Computed values

| Compound | Symmetry | Functional | Result |
|---|---|---|---|
| cubic Si7C | P-43m, no. 215 | Tersoff (force field) | volume of the unit cell 135.7 Å³; number of formula units Z 1 |
| Yb-211 (CuYb2BaO5) | - | PBE+D3 | unit cell volume 480.2 Å³; number of atoms in the cell 36 |
| cubic MnTa | Pm-3m, no. 221 | HSE06 hybrid DFT | unit cell volume 28.24 Å³; number of formula units Z 1; volume per atom 14.12 Å³ |
| cubic Ge3N4 | I-43d, no. 220 | DFT (PBEsol) | unit-cell volume 320.7 Å³; number of formula units Z 4; volume per atom 11.45 Å³ |
| monoclinic Ni5CoIr2Si8 | Pm, no. 6 | PET-OMat-S (machine-learned potential) | unit cell volume (16 atoms) 204.9 Å³ |
| K2AuH4 | I4/mmm | r2SCAN meta-GGA | unit cell volume (Z = 2) 269.9 Å³ |
| cubic NiO | Fm-3m, no. 225 | DFT (PBEsol) | unit-cell volume (8 atoms) 70.08 Å³ |
| monoclinic Cu2Tl2SiS4 | C2/c, no. 15 | r2SCAN+rVV10 | cell volume 843.5 Å³; number of formula units Z 4; volume per atom 23.43 Å³ |
| HfGeTe | P4/nmm | r2SCAN+D4 | volume of the unit cell (6 atoms) 127.4 Å³ |
| alpha-WB | I41/amd, no. 141 | r2SCAN+D3 | cell volume V 163.7 Å³; number of formula units Z 8 |
| tetragonal Pb7Pd | I4/m, no. 87 | r2SCAN meta-GGA | volume of the unit cell (Z = 4) 934.7 Å³; volume per atom 29.21 Å³ |
| tetragonal BiSnBa2 | P4/mmm, no. 123 | DFT (PBEsol) | unit-cell volume 142.4 Å³; number of atoms in the cell 4 |
| HfZrPd4 | Cmmm | DFT-LDA | unit-cell volume 194.4 Å³; number of formula units Z 2; volume per atom 16.20 Å³ |
| Mg5CdS6 | C2/m | HSE06 hybrid DFT | conventional cell volume 432.7 Å³; number of formula units Z 2 |
| hexagonal Mn2Tb3C6 | P63/m, no. 176 | r2SCAN meta-GGA | unit cell volume (22 atoms) 285.1 Å³ |
| monoclinic TaCoNaO4 | P21/c, no. 14 | r2SCAN+U | unit cell volume (56 atoms) 631.1 Å³ |
| monoclinic AlMn3As3 | Cm, no. 8 | r2SCAN+rVV10 | cell volume 298.5 Å³; number of formula units Z 2 |
| orthorhombic ordered Mo0.5W0.5O2 | Cmmm, no. 65 | DFT (PBEsol) | unit-cell volume (12 atoms) 131.1 Å³ |
| orthorhombic AgNa4I5 | Immm, no. 71 | rev-vdW-DF2 | volume of the conventional unit cell 640.7 Å³; number of formula units Z 2 |
| tetragonal FeB | I41/amd, no. 141 | DFT (PBEsol) | conventional cell volume (Z = 8) 124.7 Å³; volume per atom 7.793 Å³ |
| monoclinic KVO2(SO4)·H2O | P21/c, no. 14 | HSE06 hybrid DFT | unit-cell volume 580.3 Å³; number of atoms in the cell 48 |
| monoclinic Cu2AgIr | P2/m, no. 10 | DFT-LDA | cell volume V 52.58 Å³; number of atoms in the cell 4 |
| orthorhombic MgRb2IBr3 | Immm, no. 71 | r2SCAN meta-GGA | cell volume V 526.6 Å³; number of formula units Z 2 |
| Ti6Ni17Si7 | I4mm | r2SCAN meta-GGA | cell volume (60 atoms) 697.2 Å³ |
| monoclinic LaCaN3 | Cm, no. 8 | r2SCAN meta-GGA | volume of the conventional unit cell (Z = 2) 153.4 Å³; volume per atom 15.34 Å³ |
| ZnIn3N4 | P-43m | r2SCAN+rVV10 | conventional cell volume (Z = 1) 116.2 Å³ |
| tetragonal Mn2C | I4/m, no. 87 | r2SCAN meta-GGA | volume of the conventional unit cell (24 atoms) 283.0 Å³; volume per atom 11.79 Å³ |
| tetragonal SnTi2BaO6 | P4/mmm, no. 123 | DFT (PBEsol) | volume of the conventional unit cell 122.7 Å³; number of formula units Z 1; volume per atom 12.27 Å³ |
| γ′-GaSe | - | HSE06 hybrid DFT | unit cell volume (hexagonal axes) 334.9 Å³; number of formula units Z 6 |
| tetragonal Zr2TaHfGe2 | P4mm, no. 99 | PET-OMAD-S (machine-learned potential) | conventional cell volume (Z = 1) 110.7 Å³; volume per atom 18.44 Å³ |
| tetragonal Pd3Ti | I4/mmm, no. 139 | AM05 | conventional cell volume 115.9 Å³; number of formula units Z 2 |
| cubic BiZnBaNa | F-43m, no. 216 | HSE06 hybrid DFT | cell volume V (16 atoms) 527.2 Å³ |